First-principles data

V5Ru4Pt (P4/mmm) by DFT (r2SCAN) -> vanadium 3d occupation number per atom 3.8, centre of gravity of the occupied V 3d states with respect to the Fermi energy -2.54 eV, ruthenium 4d occupation number per atom 7.3, centre of gravity of the occupied Ru 4d states with respect to the Fermi energy -3.49 eV, platinum 5d occupation number per atom 8.9, centre of gravity of the occupied Pt 5d states with respect to the Fermi energy -4.06 eV
HfRh4Zn2Al (P4/mmm) by DFT (r2SCAN) -> hafnium 5d occupation number per atom 3.0, centre of gravity of the occupied Hf 5d states with respect to the Fermi energy -3.21 eV, rhodium 4d occupation number per atom 8.5, centre of gravity of the occupied Rh 4d states with respect to the Fermi energy -2.62 eV, zinc 3d occupation number per atom 10, centre of gravity of the occupied Zn 3d states with respect to the Fermi energy -7.10 eV
MoP (P-6m2) by DFT (r2SCAN) -> molybdenum 4d occupation number per atom 5.5, centre of gravity of the occupied Mo 4d states with respect to the Fermi energy -3.35 eV, phosphorus 3p occupation number per atom 3.4, centre of gravity of the occupied P 3p states with respect to the Fermi energy -4.90 eV
Sr3Pd4Si2 (C2/m) by DFT (r2SCAN) -> palladium 4d occupation number per atom 9.5, centre of gravity of the occupied Pd 4d states with respect to the Fermi energy -3.25 eV, silicon 3p occupation number per atom 3.2, centre of gravity of the occupied Si 3p states with respect to the Fermi energy -2.88 eV
CsOCN (Ima2) by DFT (r2SCAN) -> cesium 5p occupation number per atom 6.0, centroid of the occupied Cs 5p PDOS (E_VBM = 0) -6.28 eV, carbon 2p occupation number per atom 1.9, centroid of the occupied C 2p PDOS (E_VBM = 0) -3.97 eV, oxygen 2p occupation number per atom 4.7, centroid of the occupied O 2p PDOS (E_VBM = 0) -3.57 eV
C6H24F2N12O10P2 (P1) by r²SCAN+rVV10 -> oxygen 2p occupation number per atom 4.9, centroid of the occupied O 2p PDOS (E_VBM = 0) -2.54 eV, nitrogen 2p occupation number per atom 4.1, centroid of the occupied N 2p PDOS (E_VBM = 0) -5.00 eV, fluorine 2p occupation number per atom 5.6, centroid of the occupied F 2p PDOS (E_VBM = 0) -5.22 eV
Zr2Ni9Ge (P4/mmm) by DFT (r2SCAN) -> germanium 4p occupation number per atom 3.1, centre of gravity of the occupied Ge 4p states with respect to the Fermi energy -5.07 eV
V2GaO4 (I4_1/amd) by r²SCAN+U -> gallium 4s occupation number per atom 0.5, centre of gravity of the occupied Ga 4s states with respect to the Fermi energy -8.63 eV, gallium 4p occupation number per atom 0.7, centre of gravity of the occupied Ga 4p states with respect to the Fermi energy -6.76 eV, vanadium 3d occupation number per atom 3.3, centre of gravity of the occupied V 3d states with respect to the Fermi energy -2.39 eV
Ga4Cu3MnY2 (P-4m2) by DFT (r2SCAN) -> gallium 4s occupation number per atom 1.2, centre of gravity of the occupied Ga 4s states with respect to the Fermi energy -6.65 eV, gallium 4p occupation number per atom 2.6, centre of gravity of the occupied Ga 4p states with respect to the Fermi energy -2.70 eV
ThNiCsSe3 (P-1) by r²SCAN+rVV10 -> cesium 5p occupation number per atom 6.0, centroid of the occupied Cs 5p PDOS (E_VBM = 0) -8.89 eV, nickel 3d occupation number per atom 8.7, centroid of the occupied Ni 3d PDOS (E_VBM = 0) -1.61 eV, thorium 6d occupation number per atom 2.4, thorium 5f occupation number per atom 0.6
W4LaO12 (Im-3m) by r²SCAN+U -> lanthanum 5d occupation number per atom 1.0, centre of gravity of the occupied La 5d states with respect to the Fermi energy -6.03 eV, lanthanum 4f occupation number per atom 0.3, centre of gravity of the occupied La 4f states with respect to the Fermi energy -4.32 eV, tungsten 5d occupation number per atom 3.2, centre of gravity of the occupied W 5d states with respect to the Fermi energy -6.11 eV
Y2Fe2Rh2IrB4 (Fmmm) by DFT (r2SCAN) -> iridium 5d occupation number per atom 7.8, centre of gravity of the occupied Ir 5d states with respect to the Fermi energy -3.49 eV, boron 2p occupation number per atom 2.5, centre of gravity of the occupied B 2p states with respect to the Fermi energy -3.65 eV
Ga5AuSc6 (Cmmm) by DFT (r2SCAN) -> scandium 3d occupation number per atom 1.9, centre of gravity of the occupied Sc 3d states with respect to the Fermi energy -2.08 eV, gold 5d occupation number per atom 9.6, centre of gravity of the occupied Au 5d states with respect to the Fermi energy -5.21 eV, gallium 4s occupation number per atom 1.3, centre of gravity of the occupied Ga 4s states with respect to the Fermi energy -6.72 eV
Ga3Pt9B4 (P-62c) by DFT (r2SCAN) -> platinum 5d occupation number per atom 8.8, centre of gravity of the occupied Pt 5d states with respect to the Fermi energy -4.22 eV, gallium 4s occupation number per atom 1.2, centre of gravity of the occupied Ga 4s states with respect to the Fermi energy -7.24 eV, gallium 4p occupation number per atom 2.1, centre of gravity of the occupied Ga 4p states with respect to the Fermi energy -4.57 eV
Rb2Sc4O7 (P-31m) by DFT (r2SCAN) -> rubidium 4p occupation number per atom 6.0, centroid of the occupied Rb 4p PDOS (E_VBM = 0) -9.78 eV, scandium 3d occupation number per atom 1.2, centroid of the occupied Sc 3d PDOS (E_VBM = 0) -1.92 eV, oxygen 2p occupation number per atom 5.0, centroid of the occupied O 2p PDOS (E_VBM = 0) -1.45 eV
Na2HgIn2Cl6 (C2/m) by r²SCAN+rVV10 -> mercury 5d occupation number per atom 10, centroid of the occupied Hg 5d PDOS (E_VBM = 0) -4.06 eV, indium 5s occupation number per atom 1.0, centroid of the occupied In 5s PDOS (E_VBM = 0) -5.24 eV, indium 5p occupation number per atom 1.5, chlorine 3p occupation number per atom 5.5